DFT results

Bi$_2$Br$_2$CaCdS$_4$ (C2/m, no. 12) was studied in PBEsol, where its cell volume V (Z = 2) equals 508.3 Å³ and its volume per atom equals 25.41 Å³. O$_6$Si$_2$Ti (C2, no. 5) was studied in PBEsol, where its cell volume V (Z = 2) equals 265.6 Å³. Within PET-OMAD-S+D3(BJ) (machine-learned potential), AsGa$_2$N (P-4m2, no. 115) is found to have a cell volume V (Z = 1) of 64.07 Å³. Ag$_2$KPS$_4$ (I-42m, no. 121) was studied in B3LYP, where its cell volume V equals 395.4 Å³ and its number of atoms in the cell equals 16. Within optB86b-vdW, cubic Laves phase Al$_2$Ce is found to have a cell volume V of 497.8 Å³ and a number of formula units Z of 8. ordered Nb$_2$In$_{0.5}$Al$_{0.5}$C (P-6m2, no. 187) was studied in SCAN, where its cell volume V equals 120.2 Å³ and its number of atoms in the cell equals 8. SrZnBiSb (I4/mmm) was studied in LDA, where its cell volume V equals 429.3 Å³ and its number of atoms in the cell equals 16. Mn$_2$Si$_5$Ta$_4$ (Ibam, no. 72) was studied in r2SCAN, where its cell volume V (Z = 4) equals 628.3 Å³ and its volume per atom equals 14.28 Å³.